compound & space group & system & functional & remark & result \\
\hline
Ba2TlTaO6 & Fm-3m & +1.6% uniaxial strain along [001], other dimensions held & PBEsol & - & computed band gap 2.41 eV \\
LaCo$_{4}$Ge$_{2}$ & P4$_{2}$/mnm, tetragonal & - & r2SCAN & - & EFG V$_{zz}$ (La) 2.80 ×10²¹ V/m²; η$_{Q}$(La) 0.64; magnitude of the La quadrupole coupling constant 14.0 MHz; frequency of the uppermost La NQR line 2.86 MHz; EFG V$_{zz}$ (Co) 2.42 ×10²¹ V/m²; η$_{Q}$(Co) 0.87 \\
SrAg2GeSeS3 & P1 & - & r2SCAN & signs depend on the cell's orientation & SHG coefficient d$_{32}$ -0.37 pm/V; SHG coefficient d$_{14}$ 0.24 pm/V; SHG coefficient d$_{16}$ -0.18 pm/V; SHG coefficient d$_{33}$ -0.11 pm/V \\
Mn(PO$_{4}$)F & P2$_{1}$/c, monoclinic & - & r2SCAN+U shifted to the HSE06 gap & - & refractive index in the long-wavelength limit 2.07; electronic contribution to the dielectric constant 4.28; n at 589 nm 2.23; optical birefringence (λ → ∞) 0.094; 589 nm birefringence 0.133; direct absorption edge (α = 1 μm⁻¹) 2.54 eV \\
L12 TiIr3 & Pm-3m & - & MS-PBEl & - & density of states within about 0.4 eV of the Fermi energy 0.693 states/eV per atom \\
Sc2Pt4AlSn & Amm2 & - & r2SCAN & - & L* value 76; colour parameter a* 3; CIE b* 5; C*$_{ab}$ 6 \\
tellurium disulfide & R$\bar{3}$m, rhombohedral & Ni at an interstitial site & the study of a defect (r2SCAN+rVV10, against HSE06's band edges) & - & formation energy of the defect with the Fermi level at mid-gap, under growth conditions that favour it 0.18 eV; interstitial formation energy at mid-gap (elemental reference) -1.20 eV \\
Ti$_{2}$CoNi$_{2}$Si$_{4}$ & P3m1, trigonal & - & SevenNet-0 (machine-learned potential) & without LO-TO splitting & ω$_{max}$(Γ) 337 cm-1 \\
ordered Sn$_{0.5}$Ge$_{0.5}$S & Pmc2$_{1}$, orthorhombic & - & r2SCAN with spin–orbit coupling & The undoped crystal's own electrons and holes change the coefficient by 10 μV/K or more up to 10¹⁸ per cm³ at 900 K, and the second set's often at heavier doping and lower temperature too. Those values hang on the gap, and on giving electrons and holes the same relaxation time. r2SCAN usually makes a gap too narrow. HSE06 gives these bands a gap of 1.28 eV & Seebeck coefficient S$_{a}$ of the undoped material at 600 K 280 μV/K; Seebeck coefficient S$_{a}$ of the undoped material at 900 K 140 μV/K; Seebeck tensor component S$_{bb}$ at 600 K without doping -384 μV/K; Seebeck tensor component S$_{bb}$ at 900 K without doping -394 μV/K; S$_{c}$ (undoped, 600 K) -486 μV/K; S$_{c}$ (undoped, 900 K) -343 μV/K \\
MgPtF6 & R-3 & - & r2SCAN & - & α$_{e}$ 5.57; Frohlich coupling strength for holes 5.55; effective LO phonon energy ħω_LO 64 meV \\
C15 YPt$_{2}$ & - & - & r2SCAN & - & free-carrier plasma frequency 3.74 eV; Fermi velocity v$_{F}$ (rms) 4.74 ×10⁵ m/s; λ × ρ$_{0}$ 17.8 ×10⁻¹⁶ Ω m² \\
brownmillerite-type Sr$_{2}$FeScO$_{5}$ & - & - & r2SCAN+U & - & average volume per atom 14.3 Å3/atom \\
film of TiO(001) on Lu$_{2}$WO$_{6}$(100) & - & - & r2SCAN+rVV10 & this method failed a lab check: work of separation & ideal work of separation 2.35 J/m2 \\
C12H9Cl2N3O4 & P-1 & - & r2SCAN+rVV10 & - & average volume per atom 10.4 Å3/atom \\
YPt$_{2}$Zn$_{4}$ & P4$_{2}$/mnm, tetragonal & - & r2SCAN & - & Y 4d orbital occupancy per atom 2.2; Y 4d-band center vs. E$_{F}$ (occupied states) -3.11 eV; Pt 5d orbital occupancy per atom 9.3; Pt 5d-band center vs. E$_{F}$ (occupied states) -3.57 eV; Zn 3d orbital occupancy per atom 10; Zn 3d-band center vs. E$_{F}$ (occupied states) -7.53 eV \\
Rb3BS3 & P21/c & - & r2SCAN+rVV10 and r2SCAN & - & α$_{e}$ 9.19; Frohlich coupling strength for holes 8.91; effective LO phonon energy ħω_LO 23 meV \\
Y$_{2}$CuInS$_{4}$ & Cmcm, orthorhombic & - & r2SCAN & - & elastic stiffness constant C$_{11}$ 115 GPa; elastic stiffness constant C$_{12}$ 36.7 GPa; elastic stiffness constant C$_{13}$ 27.8 GPa; elastic stiffness constant C$_{22}$ 84.9 GPa; elastic stiffness constant C$_{23}$ 43.2 GPa; elastic stiffness constant C$_{33}$ 103 GPa \\
LaYRu$_{4}$P$_{4}$ & P4/mmm, tetragonal & - & r2SCAN & - & g(E$_{F}$) 0.37 per eV per atom \\
AgRu$_{2}$(P$_{2}$O$_{7}$)$_{2}$ & P$\bar{1}$, triclinic & - & HSE06 & - & computed band gap 0.22 eV \\
Fe$_{3}$RhPd$_{4}$ & Pmma, orthorhombic & - & r2SCAN & - & Rh local moment 0.87 μB \\
Sr$_{6}$SiGeO$_{2}$ & P4/mmm, tetragonal & - & SevenNet-l3i5 (machine-learned potential) & - & average volume per atom 26.2 Å3/atom \\
Rb$_{3}$MoF$_{7}$ & Cm, monoclinic & - & r2SCAN+U & - & hole effective mass at 7° from [10$\bar{1}$] 42 m_e \\
barium orthovanadate & R$\bar{3}$m, rhombohedral & F-on-O substitution, site 6c at 0 0 0.33, in the growth that favours it most & r2SCAN with HSE06 band edges & further charges may be stable & defect formation energy of the +1 charge state for E$_{F}$ at the valence band edge -2.73 eV; defect formation energy of the 0 charge state for E$_{F}$ at the valence band edge 1.20 eV \\
LiMnAu$_{2}$ & Fm$\bar{3}$m, cubic & - & TM & - & magnetic moment per atom 1.04 μ_B/atom \\